According to DFT-r2SCAN, Ba3(PSe4)(PO4) (P-1) has a wavenumber ν̃ of the most intense IR line of 1061 cm^-1, an IIR of the strongest band of 1219 km/mol, a combined IR intensity of all vibrational modes of 5843 km/mol and a maximum polar-mode LO frequency ωLO of 1083 cm^-1.

According to DFT-r2SCAN, Nd3UO6Cl3 (P63/m) has a wavenumber ν̃ of the most intense IR line of 521 cm^-1, an IIR of the strongest band of 2164 km/mol, a combined IR intensity of all vibrational modes of 9618 km/mol and a maximum polar-mode LO frequency ωLO of 601 cm^-1.

At the r2SCAN+U and HSE06 level, CaLaCrTaO₆ (Pc) shows a wavenumber ν̃ of the most intense IR line of 363 cm^-1, an IIR of the strongest band of 1312 km/mol, a combined IR intensity of all vibrational modes of 10366 km/mol and a maximum polar-mode LO frequency ωLO of 762 cm^-1.

According to r2SCAN and HSE06, Sc₆ReO₁₂ (R3̄) has a wavenumber ν̃ of the most intense IR line of 465 cm^-1, an IIR of the strongest band of 4976 km/mol, a combined IR intensity of all vibrational modes of 24814 km/mol and a maximum polar-mode LO frequency ωLO of 786 cm^-1.

According to DFT-r2SCAN, leonardsenite (MgAlF₅·2H₂O) has a wavenumber ν̃ of the most intense IR line of 3668 cm^-1, an IIR of the strongest band of 1659 km/mol, a combined IR intensity of all vibrational modes of 6308 km/mol and a maximum polar-mode LO frequency ωLO of 3716 cm^-1.

At the DFT-r2SCAN level, LiGaCl₄ (P2₁/c) shows a wavenumber ν̃ of the most intense IR line of 225 cm^-1, an IIR of the strongest band of 230 km/mol, a combined IR intensity of all vibrational modes of 1143 km/mol and a maximum polar-mode LO frequency ωLO of 417 cm^-1.

At the DFT-r2SCAN level, Ba4Nb2WO12 (R3m) shows a wavenumber ν̃ of the most intense IR line of 61 cm^-1, an IIR of the strongest band of 6488 km/mol, a combined IR intensity of all vibrational modes of 23815 km/mol and a maximum polar-mode LO frequency ωLO of 877 cm^-1.

According to r2SCAN+rVV10 and r2SCAN, MgGeSe3 (P21/m) has a wavenumber ν̃ of the most intense IR line of 290 cm^-1, an IIR of the strongest band of 276 km/mol, a combined IR intensity of all vibrational modes of 1302 km/mol and a maximum polar-mode LO frequency ωLO of 343 cm^-1.